Calculated properties

LAK run on tetragonal Ta2CrIr (space group #123) finished: unit cell volume (Z = 1) = 63.68 Å³
r2SCAN+rVV10 run on tetragonal Fe3Ni3Sb4 (space group #123) finished: unit cell volume = 167.1 Å³, number of formula units Z = 1, volume per atom = 16.71 Å³
PBEsol+U run on tetragonal GdCr2Ge2 (space group #139) finished: unit cell volume = 170.8 Å³, number of formula units Z = 2
AM05 run on antifluorite Mg2Pb finished: unit cell volume (12 atoms) = 321.5 Å³, volume per atom = 26.79 Å³